Tm2S3 in Fddd, orthorhombic; HSE; cell volume V: 1978 Å³; number of atoms in the cell: 80
CoNi3Mn2 in P3m1, trigonal; HSEsol (remark: doubtful: the cell isn't fully relaxed); cell volume (6 atoms): 76.43 Å³
double perovskite Ba2MgWO6; r²SCAN; unit cell volume (40 atoms): 534.0 Å³
BaCu2GeS4 in P3121, trigonal; GGA-PBEsol; cell volume V (24 atoms): 503.5 Å³
Rh2InSn in I4/mmm, tetragonal; r²SCAN; cell volume V (Z = 2): 133.4 Å³
ScAlGaN3 in P3m1, trigonal; r²SCAN; cell volume (Z = 1): 58.34 Å³; volume per atom: 9.724 Å³
InLiO in P-42m, tetragonal; GGA-PBE; unit cell volume: 206.0 Å³; number of atoms in the cell: 12
LaFeSi in P4/nmm, tetragonal; GGA-PBEsol; unit-cell volume (Z = 2): 115.1 Å³
TaVO5 in P4/n, tetragonal; r²SCAN; unit cell volume (14 atoms): 181.7 Å³
ordered InSbTe2.5Se0.5 in Pm, monoclinic; rVV10; unit cell volume: 322.5 Å³; number of atoms in the cell: 10
LaTaON2 in P1, triclinic; r²SCAN; unit-cell volume (40 atoms): 532.4 Å³
ThCu2AsN in Cmcm; r²SCAN; cell volume (20 atoms): 302.4 Å³
tetragonal CsTcO4; MACE-MPA-0 (machine-learned potential); volume of the conventional unit cell (Z = 4): 554.3 Å³
NbO2Br in Pnma, orthorhombic; r2SCAN+rVV10; conventional cell volume: 276.8 Å³; number of formula units Z: 4
Sr3CoRh2Ir3Ge6 in F222; MACE-MPA-0 (machine-learned potential); unit-cell volume: 1167 Å³; number of atoms in the cell: 60
Ba2H3Br in P-3m1, trigonal; r2SCAN+D3(BJ); unit cell volume (6 atoms): 128.7 Å³; volume per atom: 21.44 Å³
In3NSb2 in P3m1, trigonal; optB88-vdW; unit-cell volume: 177.1 Å³; number of atoms in the cell: 6; volume per atom: 29.51 Å³
MgCd2S2Se in P3m1, trigonal; GGA-PBE; unit cell volume (12 atoms): 315.1 Å³
MoB2O6 in Pmn21; r²SCAN; volume of the conventional unit cell: 220.7 Å³; number of formula units Z: 2
PtTe2O6F2 in P-3, trigonal; rev-vdW-DF2; unit cell volume (11 atoms): 158.2 Å³; volume per atom: 14.39 Å³
MoI2 in Cmce; HSE (remark: it relaxed far from the starting structure); volume of the unit cell: 2840 Å³; number of formula units Z: 24
IrRh7 in Fm-3m; r2SCAN+rVV10; unit-cell volume: 436.6 Å³; number of atoms in the cell: 32
CdPb3S3Se in R3m, rhombohedral; GGA-PBEsol; unit cell volume (hexagonal axes): 763.8 Å³; number of atoms in the cell: 24; volume per atom: 31.82 Å³
zinc-blende CdTe; rev-vdW-DF2; cell volume V (Z = 4): 281.8 Å³
NbAuAg in Cmme, orthorhombic; SevenNet-0 (machine-learned potential) (remark: doubtful: it relaxed to a cell whose proportions differ from the given one's by over 8%); unit cell volume: 221.1 Å³; number of formula units Z: 4
Rb2CdI3Cl in Immm, orthorhombic; GGA-PBE; conventional cell volume: 613.9 Å³; number of atoms in the cell: 14
Eu2NiRhIn4 in Amm2, orthorhombic; r²SCAN; cell volume V (Z = 2): 359.5 Å³
Ca3SiF2 in Cmcm, orthorhombic; r²SCAN; conventional cell volume: 512.9 Å³; number of atoms in the cell: 24
ordered W0.25Mo0.75 in P4/mmm, tetragonal; GGA-PBEsol; cell volume V (4 atoms): 61.68 Å³
NiZnPBr in R3m, rhombohedral; rev-vdW-DF2; cell volume V (hexagonal axes): 203.9 Å³; number of formula units Z: 3
SmMg2Ga4 in Immm, orthorhombic; r²SCAN; conventional cell volume (Z = 2): 290.8 Å³; volume per atom: 20.77 Å³
Ba8La4Cu3O6N6 in Immm, orthorhombic; r²SCAN; cell volume (54 atoms): 1072 Å³